DFT results

- monoclinic Cs2Cu3TiF12 [P2_1/c, monoclinic]: DFT-r2SCAN total spin moment 0.00 μB/formula unit
- monoclinic Cs2CoFeSe4 [C2, monoclinic]: r2SCAN+rVV10 total spin moment 0.00 μB/formula unit
- hexagonal PtCo2Cu3 [P-6m2, hexagonal]: AM05 (remark: another spin order may be lower) total spin moment 3.59 μB/formula unit
- TbRhPb [P-62m]: DFT-r2SCAN (remark: 4f moments left out) total spin moment 0.00 μB/formula unit
- trigonal Ba3CaSe4 [P-3m1, trigonal]: DFT-PBE total spin moment 0.00 μB/formula unit
- orthorhombic Ni2RuRe3O12 [Cmmm, orthorhombic]: DFT-r2SCAN total spin moment 3.00 μB/formula unit
- TaMoCo4Zn2 [P4/mmm]: DFT-r2SCAN total spin moment 0.00 μB/formula unit
- orthorhombic Ni3RuSi2 [Pmc2_1, orthorhombic]: DFT-r2SCAN total spin moment 0.00 μB/formula unit